r²SCAN run on Zr3NiSi3 (C2/m, No. 12) finished: shear modulus = 96.5 GPa, Young's modulus = 241 GPa, Poisson ratio = 0.25, density = 6.00 g/cm³, hydrostatic bulk modulus = 159 GPa, universal anisotropy index = 0.19
r²SCAN run on TiTa2Fe3 (P4/mmm) finished: shear modulus = 88.8 GPa, Young's modulus = 229 GPa, Poisson ratio = 0.29, density = 11.4 g/cm³, hydrostatic bulk modulus = 180 GPa, universal anisotropy index = 0.08
r2SCAN+rVV10 run on Ba2InSbO (P21/m, No. 11) finished: shear modulus = 18.4 GPa, Young's modulus = 47.1 GPa, Poisson ratio = 0.28, density = 5.49 g/cm³, hydrostatic bulk modulus = 34.9 GPa, universal anisotropy index = 1.4
r2SCAN+U run on YCrIrO6 (P-31c) finished: shear modulus = 66.3 GPa, Young's modulus = 175 GPa, Poisson ratio = 0.32, density = 6.57 g/cm³, hydrostatic bulk modulus = 157 GPa, universal anisotropy index = 0.49
r²SCAN run on SrCa2Ag2 (P4/mbm, No. 127) finished: shear modulus = 10.9 GPa, Young's modulus = 29.1 GPa, Poisson ratio = 0.34, density = 4.16 g/cm³, hydrostatic bulk modulus = 30.0 GPa, universal anisotropy index = 0.57
r2SCAN+U run on MnFe2Sb2(PO4)6 (R-3, No. 148) finished: shear modulus = 48.6 GPa, Young's modulus = 119 GPa, Poisson ratio = 0.23, density = 3.69 g/cm³, hydrostatic bulk modulus = 68.6 GPa, universal anisotropy index = 0.77
r²SCAN run on Na2Pd(NO2)4 (Pna21, No. 33) finished: shear modulus = 12.1 GPa, Young's modulus = 31.5 GPa, Poisson ratio = 0.30, density = 2.85 g/cm³, hydrostatic bulk modulus = 25.5 GPa, universal anisotropy index = 0.55
r2SCAN+rVV10 run on K2S5 (P212121) finished: shear modulus = 9.4 GPa, Young's modulus = 23.9 GPa, Poisson ratio = 0.28, density = 2.23 g/cm³, hydrostatic bulk modulus = 17.9 GPa, universal anisotropy index = 0.10 [experiment: density 2.128 g/cm³]
r²SCAN run on TmTiGe (P4/nmm, No. 129) finished: shear modulus = 62.8 GPa, Young's modulus = 155 GPa, Poisson ratio = 0.24, density = 7.90 g/cm³, hydrostatic bulk modulus = 97.8 GPa, universal anisotropy index = 0.67
r²SCAN run on YbPdSn2 (Cmcm, No. 63) finished: shear modulus = 27.5 GPa, Young's modulus = 73.5 GPa, Poisson ratio = 0.34, density = 9.46 g/cm³, hydrostatic bulk modulus = 73.2 GPa, universal anisotropy index = 1.4
r2SCAN+rVV10 run on CaIn2Sb2 (R-3m, No. 166) finished: shear modulus = 24.2 GPa, Young's modulus = 61.2 GPa, Poisson ratio = 0.27, density = 5.37 g/cm³, hydrostatic bulk modulus = 43.7 GPa, universal anisotropy index = 0.63
r2SCAN+rVV10 run on Cu2GeTeSe2 (Cmc21, No. 36) finished: shear modulus = 29 GPa, Young's modulus = 75 GPa
r²SCAN run on CaYIr2Al (Imm2, No. 44) finished: shear modulus = 46.1 GPa, Young's modulus = 122 GPa, Poisson ratio = 0.32, density = 8.89 g/cm³, hydrostatic bulk modulus = 112 GPa, universal anisotropy index = 0.47
r²SCAN run on Ti3CuO (Cmcm, No. 63) finished: shear modulus = 94 GPa, Young's modulus = 239 GPa
r²SCAN run on CuV4S8 (F-43m, No. 216) finished: shear modulus = 22.3 GPa, Young's modulus = 61.2 GPa, Poisson ratio = 0.37, density = 3.84 g/cm³, hydrostatic bulk modulus = 78.1 GPa, universal anisotropy index = 0.07
r²SCAN run on In5Ga4Sn (Cm, No. 8) finished: shear modulus = 8.9 GPa, Young's modulus = 25.0 GPa, Poisson ratio = 0.41, density = 6.75 g/cm³, hydrostatic bulk modulus = 43.8 GPa, universal anisotropy index = 9.7